crystal & space group & theory & result \\
\hline
Pd$_5$SiSb & P4/mmm & r2SCAN meta-GGA & electric field gradient (EFG) V$_{zz}$ at silicon nuclei -0.09 ×10²¹ V/m²; silicon electric field gradient (EFG) asymmetry parameter 0.00; electric field gradient (EFG) V$_{zz}$ at antimony nuclei 5.01 ×10²¹ V/m²; antimony electric field gradient (EFG) asymmetry parameter 0.00; magnitude of C$_Q$(Sb) 65.7 MHz; highest zero-field quadrupole resonance frequency of the Sb nuclei 19.7 MHz \\
Cu2ZnSbS4 & I-42m & r2SCAN meta-GGA & electric field gradient (EFG) V$_{zz}$ at sulfur nuclei 9.44 ×10²¹ V/m²; sulfur electric field gradient (EFG) asymmetry parameter 0.32; magnitude of C$_Q$(S) 15.8 MHz; highest zero-field quadrupole resonance frequency of the S nuclei 8.05 MHz \\
ordered AgI$_{0.25}$Br$_{0.25}$Cl$_{0.5}$ & I$\bar{4}$ & r2SCAN+rVV10 & electric field gradient (EFG) V$_{zz}$ at bromine nuclei -1.23 ×10²¹ V/m²; bromine electric field gradient (EFG) asymmetry parameter 0.00; magnitude of C$_Q$(Br) 9.21 MHz; highest zero-field quadrupole resonance frequency of the Br nuclei 4.60 MHz \\
LaAgSn$_2$ & Cmcm & r2SCAN meta-GGA & electric field gradient (EFG) V$_{zz}$ at lanthanum nuclei 1.36 ×10²¹ V/m²; lanthanum electric field gradient (EFG) asymmetry parameter 0.60; magnitude of C$_Q$(La) 6.78 MHz; highest zero-field quadrupole resonance frequency of the La nuclei 1.40 MHz; electric field gradient (EFG) V$_{zz}$ at silver nuclei 2.24 ×10²¹ V/m²; silver electric field gradient (EFG) asymmetry parameter 0.39 \\
Sc$_3$MoO$_7$ & C222$_1$ & r2SCAN+U & electric field gradient (EFG) V$_{zz}$ at molybdenum nuclei -9.92 ×10²¹ V/m²; molybdenum electric field gradient (EFG) asymmetry parameter 0.63; magnitude of C$_Q$(Mo) 5.28 MHz; highest zero-field quadrupole resonance frequency of the Mo nuclei 1.48 MHz \\
Y$_4$Ga$_{12}$Ge & Im$\bar{3}$m & r2SCAN meta-GGA & electric field gradient (EFG) V$_{zz}$ at yttrium nuclei 5.44 ×10²¹ V/m²; yttrium electric field gradient (EFG) asymmetry parameter 0.00; electric field gradient (EFG) V$_{zz}$ at germanium nuclei 0.00 ×10²¹ V/m² \\
C22H34Co2N2O20 & P-1 & r2SCAN+rVV10 & electric field gradient (EFG) V$_{zz}$ at nitrogen nuclei -2.97 ×10²¹ V/m²; nitrogen electric field gradient (EFG) asymmetry parameter 0.90; magnitude of C$_Q$(N) 1.47 MHz; highest zero-field quadrupole resonance frequency of the N nuclei 1.43 MHz \\
Sc$_5$MgIn$_4$ & Pmmm & r2SCAN meta-GGA & electric field gradient (EFG) V$_{zz}$ at magnesium nuclei 0.83 ×10²¹ V/m²; magnesium electric field gradient (EFG) asymmetry parameter 0.01; magnitude of C$_Q$(Mg) 4.00 MHz; highest zero-field quadrupole resonance frequency of the Mg nuclei 1.20 MHz \\